{"formula": "Fr2LiCeCl6", "sg": "Fm-3m", "xc": "r2SCAN+U", "Bader partial charge averaged over Fr sites [e]": 0.89, "Bader partial charge averaged over Li sites [e]": 0.92, "Bader partial charge averaged over Ce sites [e]": 2.07, "Bader partial charge averaged over Cl sites [e]": -0.80}
{"formula": "BeSnZnSe3", "sg": "P3m1", "xc": "PET-OMat-S (machine-learned potential)", "remark": "doubtful: it relaxed to a cell whose proportions differ from the given one's by over 8%", "E_f [eV/atom]": -0.4}
{"formula": "SrPt6Au6", "sg": "Immm", "xc": "r2SCAN meta-GGA", "worst-axis resistivity scaling figure of merit ρ0 × λ [×10⁻¹⁶ Ω m²]": 15.0}
{"formula": "BaAu2In", "sg": "Pnma", "xc": "r2SCAN meta-GGA", "number of electrons in occupied 5p states per Ba atom": 6.0, "EF-referenced center of mass of the occupied Ba 5p partial DOS [eV]": -14.08, "number of electrons in occupied 5d states per Au atom": 9.7, "EF-referenced center of mass of the occupied Au 5d partial DOS [eV]": -4.67, "number of electrons in occupied 5s states per In atom": 1.5, "EF-referenced center of mass of the occupied In 5s partial DOS [eV]": -5.64}
{"formula": "ScSbSe3", "sg": "R3m", "case": "interstitial H, in the growth that favours it most", "xc": "r2SCAN+rVV10 with HSE06 band edges", "remark": "further charges may be stable", "formation energy (EF = Eg/2) [eV]": 1.61}
{"formula": "RaSbO2Cl", "sg": "Cmcm", "xc": "r2SCAN meta-GGA", "E_f [eV/atom]": -2.3}
{"formula": "ordered Si0.5Ge0.5", "sg": "R3m", "case": "neutral Ge-on-Si antisite defect (GeSi) (site 5 of 8), 48-atom cell, Si-rich", "xc": "PET-MAD-S 1.6 (machine-learned potential)", "defect formation enthalpy ΔHf [eV]": 0.0}
{"formula": "MnAu2Zn", "sg": "Fm-3m", "case": "(110)-oriented surface, 4.4 Å film", "xc": "PBEsol+DMFT", "largest paramagnetic-state d-shell local moment at long times [μB]": 3.936, "largest unscreened (instantaneous) d-shell local moment [μB]": 3.994}
{"formula": "Sr10Al4Si6O", "sg": "Immm", "xc": "r2SCAN meta-GGA", "reflectance at 450 nm [%]": 39, "reflectance at 550 nm [%]": 41, "reflectance at 633 nm [%]": 41, "reflectance at 650 nm [%]": 40}
{"formula": "CaCuBi", "sg": "P63/mmc", "xc": "r2SCAN+rVV10", "B/G ratio": 1.55, "longitudinal speed of sound [km s⁻¹]": 3.72, "speed of sound (transverse waves) [km s⁻¹]": 2.19, "average acoustic velocity [km s⁻¹]": 2.43, "Debye temperature [K]": 249, "κL,min [W m-1 K-1]": 0.54}
{"formula": "SrAu2Ga5", "sg": "C2/m", "xc": "r2SCAN meta-GGA", "E_f [eV/atom]": -0.4}
{"formula": "Heusler Co2MnGa", "sg": "Fm-3m", "case": "isolated Sn impurity", "xc": "r2SCAN meta-GGA", "remark": "it replaces Ga; with a chemical potential of -0.43 eV for the replaced atom", "solution energy relative to the elemental solute [eV]": 0.20}
{"formula": "ordered Na0.5Li0.5TaS2", "sg": "P-3m1", "case": "-0.5% biaxial strain in the (0001) plane", "xc": "r2SCAN meta-GGA", "lowest optical-branch frequency at the BZ center (negative for an imaginary mode) [cm^-1]": 45.87}
{"formula": "Y2Fe3Si", "sg": "P63/mmc", "xc": "r2SCAN meta-GGA", "theoretical E_gap [eV]": 0.0}
{"formula": "Sn3Te2Se", "sg": "P-3m1", "xc": "r2SCAN+rVV10", "tin 5s density of states at the Fermi energy per eV per tin atom": 0.001, "tin 5p density of states at the Fermi energy per eV per tin atom": 0.006, "tellurium 5s density of states at the Fermi energy per eV per tellurium atom": 0.002, "tellurium 5p density of states at the Fermi energy per eV per tellurium atom": 0.002, "selenium 4p density of states at the Fermi energy per eV per selenium atom": 0.002}
{"formula": "MnSnF6", "sg": "P312", "xc": "r2SCAN+U", "Bader partial charge averaged over Mn sites [e]": 1.70, "Bader partial charge averaged over Sn sites [e]": 2.86, "Bader partial charge averaged over F sites [e]": -0.76}
{"formula": "β-silver iodate", "xc": "r2SCAN+rVV10", "number of electrons in occupied 4d states per Ag atom": 9.9, "DOS-weighted average of E − E_VBM over occupied Ag 4d states [eV]": -1.61, "number of electrons in occupied 5p states per I atom": 2.2, "DOS-weighted average of E − E_VBM over occupied I 5p states [eV]": -5.76, "number of electrons in occupied 2p states per O atom": 4.9, "DOS-weighted average of E − E_VBM over occupied O 2p states [eV]": -3.28}
{"formula": "Mn2HfS4", "sg": "P4122", "xc": "r2SCAN meta-GGA", "theoretical E_gap [eV]": 0.5}
{"formula": "I-42d CuAlSe2(101) on P21/m TiS3(001)", "xc": "r2SCAN+rVV10", "work of separation [J m-2]": 0.27, "shortest nearest-neighbour distance across the interface [Å]": 2.23, "interfacial dipole energy [eV]": 0.11}
{"formula": "C5H3Ag2N3O5", "sg": "P21/c", "xc": "r2SCAN+rVV10", "electron effective mass along a [mₑ]": 18}
{"formula": "Hf2N2Se", "sg": "Immm", "xc": "r2SCAN meta-GGA", "modulus of hydrostatic compression [GPa]": 133}
{"formula": "C6H11NO4", "sg": "C2", "xc": "r2SCAN+rVV10", "B/G ratio": 1.67, "longitudinal speed of sound [km s⁻¹]": 4.57, "speed of sound (transverse waves) [km s⁻¹]": 2.64, "average acoustic velocity [km s⁻¹]": 2.93, "Debye temperature [K]": 434, "κL,min [W m-1 K-1]": 1.4}
{"formula": "AuSO4 (gold(II) sulfate)", "sg": "Pbca", "xc": "HSE06+D3", "theoretical E_gap [eV]": 3.2}
{"formula": "Zr3SiO8", "sg": "I-42m", "xc": "PBE0", "theoretical smallest direct band-gap energy Eg,dir [eV]": 6.68, "theoretical Eg (with SOC) [eV]": 6.47, "volumetric mass density [g/cm³]": 5.59, "energy above the lowest-energy combination of other phases [meV atom⁻¹]": 53}
{"formula": "KCuInCl5", "sg": "C2/c", "xc": "r2SCAN+rVV10", "energy above hull (E_hull) [meV atom⁻¹]": 24, "crystal binding energy relative to isolated atoms [eV/atom]": 3.24, "volumetric mass density [g/cm³]": 3.19}
{"formula": "Co3Pd2CuSe8", "sg": "R3m", "case": "neutral Co-on-Se antisite defect (CoSe) (next to 2 Co, 1 Cu and 1 Pd), 28-atom cell", "xc": "HSE06 hybrid DFT", "total magnetic moment per cell [μB]": 2.729, "maximum local spin moment [μB]": 2.121}
{"formula": "Ta3W2Rh", "sg": "P4/mmm", "xc": "r2SCAN meta-GGA", "Bader volume averaged over Ta sites [Å3]": 14.4, "Bader volume averaged over W sites [Å3]": 18.6, "Bader volume averaged over Rh sites [Å3]": 18.8}
{"formula": "Cu2WTe4", "sg": "I-42m", "case": "n-type carriers", "xc": "HSE06 + SOC", "Seebeck coefficient (1e+18 cm⁻³ doping, 900 K) [μV K⁻¹]": -218, "Seebeck coefficient (1e+19 cm⁻³ doping, 900 K) [μV K⁻¹]": -563, "Seebeck coefficient (1e+20 cm⁻³ doping, 900 K) [μV K⁻¹]": -380, "Seebeck coefficient (1e+21 cm⁻³ doping, 900 K) [μV K⁻¹]": -202}
{"formula": "argyrodite-type Ag7TaS6", "sg": "Pc", "case": "native S interstitial (S_i), in the growth that favours it most", "xc": "r2SCAN with HSE06 band edges", "charge-state +2 formation energy (EF at the VB maximum) [eV]": 0.99, "charge-state 0 formation energy (EF at the VB maximum) [eV]": 0.67, "charge-state -1 formation energy (EF at the VB maximum) [eV]": 2.73, "charge-state -2 formation energy (EF at the VB maximum) [eV]": 4.24}
{"formula": "Mg2ZnAl", "sg": "Amm2", "xc": "r2SCAN meta-GGA", "bulk modulus K [GPa]": 56}
{"formula": "ZnTiSiO5", "sg": "Cc", "xc": "r2SCAN meta-GGA", "hole effective mass at 11° from the normal to the bc plane [mₑ]": 2.7, "mh* (∥ b) [mₑ]": 3.4, "mh* (11° from c) [mₑ]": 9.2}
{"formula": "Ba3Si2P4", "sg": "C2/c", "case": "at 600 K", "xc": "r2SCAN+rVV10", "lattice thermal conductivity κL [W m-1 K-1]": 0.69, "isotopically pure lattice thermal conductivity [W m-1 K-1]": 0.70, "κph with boundary scattering for 100 nm grains [W m-1 K-1]": 0.59, "lattice thermal diffusivity [mm²/s]": 0.49, "volumetric specific heat at constant volume [MJ/(m³ K)]": 1.43, "anharmonic phonon line width in % of frequency (heat-capacity-weighted average)": 4.5}